According to PET-OMat-S (machine-learned potential), HfSnPt3Se10 (P3m1) (remark: doubtful: it includes the strain energy of another functional's geometry) has a heat of formation of -0.57 eV/atom.

At the r²SCAN level, Sc6OsZn5 (Cmmm) shows a heat of formation of -0.45 eV/atom.